{"formula": "TaIrNi2", "sg": "P4/mmm", "xc": "DFT-r2SCAN", "ΔH_f [eV atom⁻¹]": -0.47}
{"formula": "In3Se", "sg": "R-3m, rhombohedral", "xc": "r2SCAN+rVV10", "reflectivity for light of wavelength 450 nm [%]": 67, "reflectivity for light of wavelength 550 nm [%]": 66, "reflectivity for light of wavelength 633 nm [%]": 65, "reflectivity for light of wavelength 650 nm [%]": 66}
{"formula": "C8H12Cd2O11", "sg": "P-1, triclinic", "xc": "r2SCAN+rVV10", "elastic constant C45 [GPa]": 1.4, "elastic constant C46 [GPa]": 2.0, "elastic constant C56 [GPa]": -3.0}
{"formula": "BaGa2As2O7", "sg": "R32, rhombohedral", "xc": "DFT-r2SCAN", "remark": "signs depend on the cell's orientation", "ionic part of the EO coefficient r11 [pm/V]": 1.32, "ionic part of the EO coefficient r41 [pm/V]": -0.28}
{"formula": "ZnSe", "case": "iron-on-zinc substitution", "xc": "r2SCAN with HSE06 band edges", "unpaired-spin count for q = +1": 5, "unpaired-spin count for q = 0": 4, "unpaired-spin count for q = -1": 3}
{"formula": "ZrSbH", "sg": "P-6m2", "xc": "DFT-r2SCAN", "magnitude of e²qQ/h at the Sb site [MHz]": 10.8, "highest-frequency Sb NQR line [MHz]": 3.23, "principal EFG component V_zz at the H site [×10²¹ V/m²]": -0.47, "asymmetry parameter of the electric field gradient at H": 0.00, "magnitude of e²qQ/h at the H site [MHz]": 0.032, "highest-frequency H NQR line [MHz]": 0.024}
{"formula": "Sc2MoIr5B2", "sg": "P4/mbm, tetragonal", "xc": "DFT-r2SCAN", "interband imaginary permittivity ε″ at 3 eV": 22, "interband imaginary permittivity ε″ at 5 eV": 13}
{"formula": "Au8Al", "sg": "I4/mmm, tetragonal", "xc": "EAM (force field)", "atomic volume [A^3/atom]": 17.0}
{"formula": "Zr6IrBi2", "sg": "P-62m, hexagonal", "xc": "DFT-r2SCAN", "DOS(E_F) (with SOC) [per eV per atom]": 0.61}
{"formula": "PBr7", "sg": "Pnma, orthorhombic", "xc": "DFT-HSE06", "high-frequency dielectric constant ε_∞": 4.52, "n": 2.13, "birefringence Δn": 0.326, "normal-incidence reflectance below the band gap": 0.130, "electronic polarizability [Å³ per formula unit]": 33.1}
{"formula": "CmBS3", "sg": "Pna21, orthorhombic", "xc": "DFT-r2SCAN", "principal EFG component V_zz at the B site [×10²¹ V/m²]": 2.54, "asymmetry parameter of the electric field gradient at B": 0.09, "magnitude of e²qQ/h at the B site [MHz]": 2.50, "highest-frequency B NQR line [MHz]": 1.25}
{"formula": "Zr4GaAsN2", "sg": "P-6m2, hexagonal", "xc": "DFT-r2SCAN", "interband imaginary permittivity ε″ at 3 eV": 13, "interband imaginary permittivity ε″ at 5 eV": 6.6}
{"formula": "Cu2CdSiSe4(001) surface", "sg": "I-42m, tetragonal", "case": "terminated by a half-occupied layer of Cu over 2 Se", "xc": "DFT-r2SCAN", "shift of the outer Cu atoms toward the vacuum, relative to the slab midplane [angstrom]": -1.16}
{"formula": "Ti2NbGe2", "sg": "P4/mbm, tetragonal", "xc": "DFT-r2SCAN", "C_abs/V of a small sphere in water (400–700 nm) [μm²/μm³]": 14, "C_abs/V of a small sphere in water (700–1350 nm) [μm²/μm³]": 5.3}
{"formula": "AuGaSe2", "sg": "P42/m, tetragonal", "xc": "r2SCAN+rVV10 and r2SCAN", "phonon frequency ω of the mode with the highest Raman intensity [cm-1]": 200, "area fraction of the most intense Raman line in per cent": 51, "scattering efficiency of the strongest Raman-active phonon [×10⁻⁹ per cm per sr]": 2400, "total Raman scattering efficiency [×10⁻⁹ per cm per sr]": 4700, "directionally averaged high-frequency permittivity": 5.54}
{"formula": "orthorhombic SmCrO3", "xc": "B3LYP", "Debye temperature [K]": 548}
{"formula": "Ca2Pd5As2", "sg": "P4/mmm, tetragonal", "xc": "DFT-r2SCAN", "density of states at the Fermi level [per eV per atom]": 0.34}
{"formula": "Y4RuSn", "sg": "C2/c, monoclinic", "xc": "DFT-r2SCAN", "magnetic moment per atom [μ_B/atom]": 0.10}
{"formula": "La2Ir2Al", "sg": "Cmce, orthorhombic", "xc": "DFT-r2SCAN", "interband imaginary permittivity ε″ at 3 eV": 15, "interband imaginary permittivity ε″ at 5 eV": 8.2}
{"formula": "MgVRhIr", "sg": "P4mm, tetragonal", "xc": "DFT-r2SCAN", "bulk modulus B [GPa]": 174}
{"formula": "anti-K2NiF4-type Ba4Bi2O", "xc": "HSE06+SOC", "undoped a-axis Seebeck coefficient at 300 K [μV K⁻¹]": 112, "undoped a-axis Seebeck coefficient at 600 K [μV K⁻¹]": 62, "undoped a-axis Seebeck coefficient at 900 K [μV K⁻¹]": 31, "thermopower S (undoped, c direction, 300 K) [μV K⁻¹]": -679, "thermopower S (undoped, c direction, 600 K) [μV K⁻¹]": -449, "thermopower S (undoped, c direction, 900 K) [μV K⁻¹]": -294}
{"formula": "SrNiGeSi2", "sg": "I4mm, tetragonal", "xc": "DFT-r2SCAN", "modulus of rigidity [GPa]": 56.9, "modulus of elasticity in tension [GPa]": 141, "Poisson ratio (ν)": 0.24, "volumetric mass density [g/cm3]": 5.17, "incompressibility K [GPa]": 90.5, "universal elastic anisotropy index": 0.07}
{"formula": "ZnGaAsS", "sg": "R3m, rhombohedral", "xc": "WC", "calculated direct gap E_g,dir [eV]": 0.792}
{"formula": "h-BN", "sg": "P63/mmc, hexagonal", "case": "complex formed by an aluminum-on-boron substitution and an aluminum-on-boron substitution", "xc": "PBE0", "remark": "Al_B–Al_B(0) has rearranged away from the named sites; Al_B–Al_B(-1) has rearranged away from the named sites", "(-/0) CTL above the VBM [eV]": 4.82}